Calculated properties

At the r²SCAN+rVV10 level, triclinic AgS2O6Cl2 (space group P-1) shows an energy above hull (E_hull) of 38 meV/atom, a crystal binding energy relative to isolated atoms of 3.61 eV/atom and a volumetric mass density of 2.69 g/cm3. According to DFT (r2SCAN), monoclinic KNpV2O8 (space group C2/m) has an energy above hull (E_hull) of 24 meV/atom, a crystal binding energy relative to isolated atoms of 5.85 eV/atom, a volumetric mass density of 3.98 g/cm3 and a ΔEf with SOC of -2.755 eV/atom. At the DFT (r2SCAN) level, trigonal PaNpVO6 (space group P-31c) shows an energy above hull (E_hull) of 117 meV/atom, a crystal binding energy relative to isolated atoms of 6.97 eV/atom, a volumetric mass density of 8.30 g/cm3 and a ΔEf with SOC of -3.375 eV/atom. According to r²SCAN+U, monoclinic K6Co2O7 (space group P21/c) has an energy above hull (E_hull) of 0.0 meV/atom and a volumetric mass density of 2.84 g/cm3. At the r²SCAN+rVV10 level, monoclinic Fr3Rb2Br5 (space group C2/m) shows an energy above hull (E_hull) of 41 meV/atom, a volumetric mass density of 4.50 g/cm3 and a ΔEf with SOC of -1.947 eV/atom. According to DFT (r2SCAN), monoclinic Fr3NpF6 (space group C2/m) has an energy above hull (E_hull) of 9 meV/atom, a volumetric mass density of 6.37 g/cm3 and a ΔEf with SOC of -3.311 eV/atom. At the r²SCAN+rVV10 level, K2Ti2Se5 (space group C2/c) shows an energy above hull (E_hull) of 23 meV/atom, a crystal binding energy relative to isolated atoms of 4.17 eV/atom and a volumetric mass density of 3.91 g/cm3. At the DFT (r2SCAN) level, orthorhombic Ca5Bi6O8Br12 (space group Immm) shows an energy above hull (E_hull) of 0.0 meV/atom, a crystal binding energy relative to isolated atoms of 3.87 eV/atom, a volumetric mass density of 5.70 g/cm3 and a ΔEf with SOC of -1.751 eV/atom. According to r²SCAN+rVV10, monoclinic CdIn2Cl2F2 (space group C2/m) has an energy above hull (E_hull) of 31 meV/atom, a crystal binding energy relative to isolated atoms of 3.24 eV/atom and a volumetric mass density of 4.70 g/cm3. At the DFT (r2SCAN) level, monoclinic CuTi2O2(PO4)2 (space group P21/c) shows an energy above hull (E_hull) of 0.0 meV/atom, a crystal binding energy relative to isolated atoms of 5.80 eV/atom and a volumetric mass density of 3.60 g/cm3. Experiment gives it a density of 3.71 g/cm³ (α, powder). According to r²SCAN+rVV10, monoclinic RbBaAs3 (space group C2/m) has an energy above hull (E_hull) of 29 meV/atom, a crystal binding energy relative to isolated atoms of 3.26 eV/atom and a volumetric mass density of 4.49 g/cm3. According to DFT (r2SCAN), monoclinic K2SmYO4 (space group P2/m) (remark: 4f levels left out) has an energy above hull (E_hull) of 4 meV/atom and a volumetric mass density of 4.79 g/cm3. According to r²SCAN+rVV10, triclinic C24H16Cl2Cu2N2O2 (space group P-1) has an energy above hull (E_hull) of 236 meV/atom, a crystal binding energy relative to isolated atoms of 5.28 eV/atom and a volumetric mass density of 1.96 g/cm3. At the r²SCAN+U level, monoclinic CdIn2NpCl8 (space group P2/m) shows an energy above hull (E_hull) of 142 meV/atom and a volumetric mass density of 3.73 g/cm3. At the DFT (r2SCAN) level, KCu3Te2 (space group C2/m) shows an energy above hull (E_hull) of 20 meV/atom, a crystal binding energy relative to isolated atoms of 3.24 eV/atom, a volumetric mass density of 5.70 g/cm3 and a ΔEf with SOC of -0.391 eV/atom. At the DFT (r2SCAN) level, trigonal Rb3TlBe2F8 (space group P-3m1) shows an energy above hull (E_hull) of 45 meV/atom, a crystal binding energy relative to isolated atoms of 4.45 eV/atom, a volumetric mass density of 4.22 g/cm3 and a ΔEf with SOC of -3.084 eV/atom.